First-principles data

We ran hybrid DFT (HSE06) on Ba3(BO3)As (P63/mmc) and found that its calculated smallest direct gap is 2.48 eV and its calculated band gap including spin-orbit coupling is 2.29 eV.
We ran hybrid DFT (HSE06) on WMoO6 (P21) and found that its calculated smallest direct gap is 2.69 eV.
When C24H40CoN2Si2 (P-1) is calculated with hybrid DFT (HSE06), the calculated smallest direct gap is 2.32 eV.
We ran hybrid DFT (HSE06) on CaAc2AgAs3 (R3m) and found that its calculated smallest direct gap is 1.54 eV.